Calculated properties

With r2SCAN+rVV10, we obtain for BaAg2GeTeS3 (#1) a conventional cell volume (8 atoms) of 203.0 Å³.

With DFT-PBE, we obtain for TaGa2 (P6/mmm) a conventional cell volume (Z = 1) of 49.15 Å³ and a volume per atom of 16.38 Å³.

Calculations on Cu3Ta7O19 (#5) with r2SCAN+U yield a conventional cell volume of 689.6 Å³, a number of formula units Z of 2 and a volume per atom of 11.89 Å³.

With SevenNet-l3i5 (machine-learned potential), we obtain for SrRuO3 (#74) a conventional cell volume of 251.9 Å³ and a number of atoms in the cell of 20.

Calculations on Ba2CoSi2O7 (#113) with DFT-r2SCAN yield a conventional cell volume of 366.5 Å³, a number of formula units Z of 2 and a volume per atom of 15.27 Å³.

Calculations on Zr3NiAgCuAl3 (#174) with vdW-DF2 yield a conventional cell volume of 163.3 Å³ and a number of atoms in the cell of 9.

Calculations on MgCuGa2 (#63) with DFT-r2SCAN yield a conventional cell volume (Z = 4) of 254.6 Å³.

With r2SCAN+SOC, we obtain for WTi3C4 (Amm2) a conventional cell volume of 208.2 Å³ and a number of formula units Z of 2.

Calculations on W3MoSe2Te6 (#6) with PBE+D3(BJ) yield a conventional cell volume of 283.9 Å³, a number of formula units Z of 1 and a volume per atom of 23.65 Å³.

With DFT-r2SCAN, we obtain for HgW7Si14N28 (#174) a conventional cell volume (Z = 1) of 700.5 Å³.

With r2SCAN+rVV10, we obtain for Cs2PdCd6 (#12) a conventional cell volume of 658.3 Å³, a number of formula units Z of 2 and a volume per atom of 36.57 Å³.

Calculations on Rb2SrCdP2 (#115) with PET-OMAD-S (machine-learned potential) yield a conventional cell volume of 182.6 Å³, a number of atoms in the cell of 6 and a volume per atom of 30.43 Å³.